At the PBEsol level, orthorhombic LuTaN$_{2}$O (space group Pmc2$_{1}$, no. 26) shows a unit cell volume of 122.3 Å³, a number of formula units Z of 2 and a volume per atom of 12.23 Å³.
According to r2SCAN+rVV10, tetragonal GeTe$_{2}$ (germanium ditelluride) (space group I-42d, no. 122) has a unit cell volume of 406.0 Å³, a number of atoms in the cell of 12 and a volume per atom of 33.83 Å³.